First-principles data

formula; space group; system; method; remark; result
Cs2AgSbCl6 double perovskite; Fm-3m; on the r2SCAN+rVV10 structure; HSE06 with spin-orbit coupling; -; calculated band gap 2.1 eV
O1-nickel dioxide; No. 164; evaluated at temperature T = 300 K; r²SCAN+U+rVV10; -; "cubic forces at classical thermal displacements percent of harmonic 12; four phonon percent of heat carrying phonons scattering 3; tunnelling percent of conductivity 0.00"
ScZnZr2; No. 71; -; r2SCAN; -; volume 21 Å³/atom
AuSbSn; No. 156; -; PET-OMAD-S (machine-learned potential); -; lowest optical phonon at the zone centre (negative if imaginary) 93.46 cm⁻¹
Hf2SnS3Se3; P3m1; +1.5% biaxial strain in the (0001) plane; rVV10; -; lowest optical phonon at the zone centre (negative if imaginary) 18.70 cm⁻¹
AlFe2Si; No. 123; (100) biaxial strain, ε = -2.4%; LDA; -; volume 10 Å³/atom
GeMgZr2; No. 123; -; PET-MAD-S 1.6 (machine-learned potential); -; formation energy -0.4 eV/atom
ScAlN2; I41/amd; -4.5% biaxial strain in the (110) plane; r2SCAN; -; lowest optical phonon at the zone centre (negative if imaginary) -48.42 cm⁻¹
Al2HfMgO6; No. 146; lattice fixed to that of MgSc2HfO6; DD-RSH-CAM; -; calculated smallest direct gap 7.257 eV
O4S3Sc4; No. 38; -; r2SCAN; -; "elastic constant (C44) 27.8 GPa; elastic constant (C55) 18.5 GPa; elastic constant (C66) 81.2 GPa"
La6IrRhO14; C2/m; -; MACE-MPA-0 (machine-learned potential); -; "transverse speed of sound in a polycrystal 2.703 km/s; elastic Debye temperature 367.3 K"
CrO4Tm; No. 98; -; r²SCAN+U; -; electron effective mass 4.10 m_e
AsPRh; No. 14; -; r2SCAN; -; shortest distance between two atoms 2.325 Å
AsLaRh2Sn; No. 129; -; r2SCAN; -; "reflectance (450 nm) 43 %; reflectance (550 nm) 46 %; reflectance (633 nm) 45 %; reflectance (650 nm) 46 %"
AlSbSe4; No. 12; -; r²SCAN+rVV10; -; calculated band gap with spin-orbit coupling 0.00 eV
rubidium hexafluorocobaltate(III); No. 12; -; r²SCAN+U; -; "electron density of states mass 26 m_e; effective density of conduction states at 300 K 3.3e+21 per cm³; distance to the next conduction band of its spin 0.19 eV; hole density of states mass 23 m_e; effective density of valence states at 300 K 2.8e+21 per cm³; distance to the next valence band of its spin 0.06 eV"
MoSeTe; No. 160; -; rev-vdW-DF2; without LO-TO splitting; highest zone-center phonon 313 cm-1
HfTa2NbC4; Pmm2; -; PBEsol+DMFT; -; calculated band gap 0.0 eV
vistepite (B2H2Mn4O18Si4Sn); -; -; r²SCAN+U; -; "gap slope with pressure -8.5 meV/GPa; calculated gap slope with log volume 0.99 eV; calculated least direct gap slope with log volume 0.23 eV; log moment slope with log volume 0.05; hydrostatic bulk modulus 116 GPa"
ferric arsenate; No. 74; -; r²SCAN+U; -; isochoric specific heat at 298 K 0.554 J/(g K)
cassiterite (tin dioxide); -; hydrogen-vacancy pair (H(i)–v(O)); r2SCAN; the atom fills the vacancy; binding energy (positive if they attract) (v_O(0) + H_i(+1) → v_O–H_i(+1)) 0.61 eV
CoNi3Si4; No. 11; -; r2SCAN; -; bulk modulus 190 GPa
SeTe3W2; No. 194; -; HSE06; -; "calculated least direct gap 1.24 eV; calculated band gap with spin-orbit coupling 0.96 eV"
CaCs3F9Hg2; No. 164; -; r2SCAN; -; "energy above hull 0.0 meV/atom; cohesive energy 3.58 eV/atom; density 5.90 g/cm³; formation energy with spin-orbit coupling -2.707 eV/atom"